DFT results

Ruddlesden–Popper La<sub>4</sub>Co<sub>3</sub>O<sub>10</sub> (#14) by r²SCAN → volume magnetization μ<sub>0M</sub> 0.28 T, spin polarization at E<sub>F</sub> 100 %